Formula; Symmetry; Method; Remark; Magnetic moment [μB per formula unit]
rhombohedral GeSe; R3m; r2SCAN+rVV10; -; 0.00
EuPbS₂; R3̄m; r²SCAN; another spin order may be lower; 7.0
BSeCl; P6₃mc; r2SCAN+rVV10; -; 0.00
TiHf2NbO8; C2/m; GGA-PBE; another spin order may be lower; 0.98
Na₃Fe₆Co₁₈SiP₁₄; Cmm2; r²SCAN; -; 0.00
Pd₅Cl₁₄; C2/m; r²SCAN; -; 0.00
Rb2GeF6; P42/mnm; r²SCAN; -; 0.00
LiBaAgS₂; P3m1; r2SCAN+rVV10; -; 0.00